Computed values

With DFT-PBEsol, we obtain for Ba2ZrTiO6 (barium zirconium titanium oxide) [P4/mmm, No. 123] a cell volume (10 atoms) of 135.4 Å³ and a volume per atom of 13.54 Å³.
Calculations on Ga2InBAs4 [Pm, No. 6] with PET-OMAD-S (machine-learned potential) yield a volume of the conventional unit cell (8 atoms) of 171.9 Å³ and a volume per atom of 21.49 Å³.